Computed values

r²SCAN run on Al5HfNi2 (I4/mmm) finished: volume of the unit cell = 228.5 Å³, number of atoms in the cell = 16, volume per atom = 14.28 Å³
r²SCAN+D3(BJ) run on BFSe (Amm2) finished: volume of the unit cell = 117.3 Å³, number of formula units Z = 2
PBEsol run on NbO4Rb3 (I4/mmm) finished: volume of the unit cell = 287.1 Å³, number of formula units Z = 2
r²SCAN run on K7SbTe13Ti7 (P1) finished: volume of the unit cell = 856.2 Å³, number of atoms in the cell = 28
r²SCAN run on Li2MgSiPo4 (I-4) finished: volume of the unit cell = 542.7 Å³, number of atoms in the cell = 16
HSE06+D3 run on Mo3Nb6O38Se6 (C2) finished: volume of the unit cell = 1484 Å³, number of atoms in the cell = 106
PBEsol run on Ge3Sn (P-4m2) finished: volume of the unit cell = 205.5 Å³, number of formula units Z = 2
optB86b-vdW run on O6RuSr2Ti (Fm-3m) finished: volume of the unit cell = 483.0 Å³, number of formula units Z = 4, volume per atom = 12.08 Å³
PET-OMAD-S (machine-learned potential) run on CsInTe2 (Ama2) finished: volume of the unit cell (Z = 4) = 769.7 Å³, volume per atom = 48.11 Å³
r²SCAN run on C14 CeOs2 (P63/mmc) finished: volume of the unit cell (Z = 4) = 218.8 Å³
r²SCAN run on Cu5PdZn6 (Cmmm) finished: volume of the unit cell (Z = 2) = 306.0 Å³
r²SCAN run on aeschynite-type calcium metatantalate finished: volume of the unit cell = 446.4 Å³, number of formula units Z = 4
PBE run on NbO8Ta3 (P4/mmm) finished: volume of the unit cell = 125.7 Å³, number of atoms in the cell = 12
r²SCAN run on Ag2AlLi2 (R-3m) finished: volume of the unit cell (hexagonal axes) = 235.3 Å³, number of atoms in the cell = 15, volume per atom = 15.69 Å³
r²SCAN run on Cd2CuGaTe4 (I-42m) finished: volume of the unit cell (Z = 2) = 497.9 Å³
MACE-MPA-0 (machine-learned potential) run on hafnium monosilicide (P63/mmc) (remark: doubtful: it relaxed to a cell whose proportions differ from the given one's by over 8%) finished: volume of the unit cell (Z = 2) = 77.61 Å³
PBEsol run on lithium gallium disulfide (Cm) finished: volume of the unit cell = 159.8 Å³, number of formula units Z = 2
PBEsol run on Fe3N4Ni (P-43m) finished: volume of the unit cell = 75.14 Å³, number of formula units Z = 1
PET-OMat-S (machine-learned potential) run on AlHgY2 (P4/mmm) finished: volume of the unit cell = 98.83 Å³, number of formula units Z = 1
PBE+D3 run on cadmium monoantimonide (Pbca) finished: volume of the unit cell = 470.1 Å³, number of atoms in the cell = 16, volume per atom = 29.38 Å³
PET-OMat-S+D3(BJ) (machine-learned potential) run on C10H2Cl2O2S2 (P21/c) finished: volume of the unit cell = 994.4 Å³, number of formula units Z = 4, volume per atom = 13.81 Å³
PET-MAD-S 1.6 (machine-learned potential) run on AuLiO (Fddd) finished: volume of the unit cell (48 atoms) = 617.0 Å³
r²SCAN+rVV10 run on GaAlF4 (P4/mbm) finished: volume of the unit cell = 152.5 Å³, number of atoms in the cell = 12, volume per atom = 12.71 Å³
AM05 run on Co3PtSi4Zr2 (P-4m2) finished: volume of the unit cell (Z = 1) = 136.9 Å³